DFT results

## amorphous Sb19Te47S34
r²SCAN+rVV10 results
remark: a learned potential made the glass; this method failed its lab check; its conductivities tend to be low
κ_AF(100 K): 0.138 W m-1 K-1
κ_AF(150 K): 0.145 W m-1 K-1
κ_AF(200 K): 0.148 W m-1 K-1
κ_AF(250 K): 0.150 W m-1 K-1
κ_AF(400 K): 0.152 W m-1 K-1
κ_AF(500 K): 0.152 W m-1 K-1